Calculated properties

| Compound | Space group | System | experimental value | Functional | Remark | Result |
|---|---|---|---|---|---|---|
| NbVSe$_{4}$ | P$\bar{6}$m2 | double counting: fixed, bands: pbesol, kelvin: 600 | - | PBEsol+DMFT at 600 K with a fixed double counting | - | magnetic ions' share of the states at the poorer edge of the gap by DMFT, taken as 0 if there is no gap or a wide band sets it 0.00 %; electronic heat capacity coefficient by DMFT 24 mJ/(mol K²) |
| Co2PtAl3 | P3m1 | - | - | PBEsol+DMFT | - | electronic heat capacity coefficient γ 67.50 mJ/(mol K²) |
| Y$_{6}$AsP$_{2}$Se$_{3}$ | C2/m | - | - | r²SCAN | - | energy above hull 0.0 meV/atom; cohesive energy 5.52 eV/atom; states at Fermi level 0.33 per eV per atom; unenhanced Sommerfeld coefficient 9.4 mJ/(mol K²); density 5.28 g/cm³ |
| La2TbTiO6 | Pmc21 | - | - | PET-OMat, harmonic, at constant volume, on a structure that the potential relaxed and DFT didn't | - | harmonic heat capacity at 298 K by a learned potential 212 J/(mol K) |
| Cu3AsSe4 | P-43m | - | Cu3AsSe4 (I-42m): standard entropy = 325 J/(mol K) (298 K, EMF) | r²SCAN | - | mean linear thermal expansion coefficient at 300 K 10.16 10⁻⁶/K; mean Grüneisen parameter at 300 K 1.134; heat capacity at constant pressure at 300 K 195.04 J/(mol K); entropy at 298.15 K 310.40 J/(mol K) |
| NbWGe$_{2}$Si$_{2}$ | Cmmm | - | - | PBEsol+DMFT | - | electronic heat capacity coefficient γ 3.846 mJ/(mol K²) |
| CaGaAl | Pnma | - | - | r²SCAN | - | energy above hull 0.0 meV/atom; cohesive energy 3.32 eV/atom; states at Fermi level 0.24 per eV per atom; unenhanced Sommerfeld coefficient 1.71 mJ/(mol K²); density 3.53 g/cm³ |
| Sb$_{41}$Te$_{31}$Se$_{28}$ glass (at.%) | - | - | - | r2SCAN+rVV10 | a learned potential made the glass | vibrational entropy at 300 K 5.80 k_B per atom; zero-point energy 18.8 meV/atom |
| AlB2-type molybdenum diboride (MoB2) | - | [1$\bar{1}$00] axis strained uniaxially by -1% | unstrained MoB2 (phase not stated): Sommerfeld coefficient = 3.39 mJ/(mol K²) | PBEsol+DMFT | - | electronic heat capacity coefficient γ 4.086 mJ/(mol K²) |
| In$_{7}$S$_{10}$ | R32 | - | - | r2SCAN+rVV10 | - | isochoric heat capacity (50 K) 138 J/(mol K); isochoric heat capacity (100 K) 241 J/(mol K); isochoric heat capacity (200 K) 350 J/(mol K); isochoric heat capacity (298 K) 388 J/(mol K); isochoric heat capacity (600 K) 415 J/(mol K); isochoric heat capacity (1000 K) 420 J/(mol K) |
| ZrPdSi | P6$_{3}$mc | - | - | PBEsol+DMFT | - | electronic heat capacity coefficient γ 2.145 mJ/(mol K²) |
| TiVCAs | P$\bar{6}$m2 | - | - | r²SCAN | - | energy above hull 7 meV/atom; cohesive energy 5.79 eV/atom; states at Fermi level 0.33 per eV per atom; unenhanced Sommerfeld coefficient 3.12 mJ/(mol K²); density 6.19 g/cm³ |
| Ga$_{6}$Se | Pmna | - | - | PET-MAD, harmonic, on a structure that the potential relaxed and DFT didn't | - | ratio of the lowest phonon gap's upper edge to its lower (1 if there is no gap) by a learned potential 1.05; zero-point energy by a learned potential 27.6 meV per atom; vibrational entropy at 298 K by a learned potential 263.9 J/(mol K) |
| Ti$_{7}$Co$_{6}$ | R$\bar{3}$m | - | - | r²SCAN | - | energy above hull 157 meV/atom; cohesive energy 4.92 eV/atom; states at Fermi level 0.79 per eV per atom; unenhanced Sommerfeld coefficient 24.1 mJ/(mol K²); density 6.65 g/cm³ |
| ScFeRuP$_{2}$ | I$\bar{4}$m2 | - | - | r²SCAN | - | energy above hull 55 meV/atom; cohesive energy 5.25 eV/atom; states at Fermi level 0.43 per eV per atom; unenhanced Sommerfeld coefficient 5.10 mJ/(mol K²); density 6.38 g/cm³ |
| Nb2Co5Ir | Amm2 | - | - | r²SCAN | - | energy above hull 55 meV/atom; cohesive energy 5.59 eV/atom; states at Fermi level 0.65 per eV per atom; unenhanced Sommerfeld coefficient 12.24 mJ/(mol K²); density 11.03 g/cm³; formation energy with spin-orbit coupling -0.143 eV/atom |
| Hf4GaC3 | P63/mmc | - | - | r2SCAN, quasi-harmonic to first order, at constant pressure, with the electrons' part, if any | - | heat capacity at constant pressure at 300 K by r2SCAN 162.4 J/(mol K) |
| MgLuNi2P2 | P-3m1 | on the lattice of MgLaNi2P2 | - | PBEsol+DMFT | - | electronic heat capacity coefficient γ 11.934 mJ/(mol K²) |
| Fe$_{39}$Co$_{31}$Al$_{10}$B$_{20}$ glass (at.%) | - | - | - | r²SCAN | a learned potential made the glass | vibrational entropy at 300 K 2.86 k_B per atom; zero-point energy 51.3 meV/atom |
| Hg$_{2}$CrTa$_{2}$Se$_{6}$ | C2/m | - | - | r2SCAN+rVV10 | - | energy above hull 84 meV/atom; cohesive energy 4.11 eV/atom; states at Fermi level 0.22 per eV per atom; unenhanced Sommerfeld coefficient 5.7 mJ/(mol K²); density 7.61 g/cm³; formation energy with spin-orbit coupling -0.634 eV/atom |
| CsK2YbCr2O8 | Cm | - | - | r2SCAN+U | - | energy above hull 54 meV/atom; states at Fermi level 0.27 per eV per atom; unenhanced Sommerfeld coefficient 8.8 mJ/(mol K²); density 4.39 g/cm³; formation energy with spin-orbit coupling -2.334 eV/atom |
| Sr2MgFeO6 | Fm-3m | - | - | r2SCAN+U | - | energy above hull 57 meV/atom; states at Fermi level 0.26 per eV per atom; unenhanced Sommerfeld coefficient 6.1 mJ/(mol K²); density 5.04 g/cm³ |
| Pd$_{3}$AgAu$_{4}$ | C2/m | - | - | r²SCAN | - | energy above hull 31 meV/atom; cohesive energy 3.70 eV/atom; states at Fermi level 0.33 per eV per atom; unenhanced Sommerfeld coefficient 6.32 mJ/(mol K²); density 15.32 g/cm³; formation energy with spin-orbit coupling -0.097 eV/atom |
| LaGa$_{4}$ | I4/mmm | - | - | r²SCAN | - | energy above hull 1 meV/atom; cohesive energy 3.62 eV/atom; states at Fermi level 0.30 per eV per atom; unenhanced Sommerfeld coefficient 3.50 mJ/(mol K²); density 6.78 g/cm³ |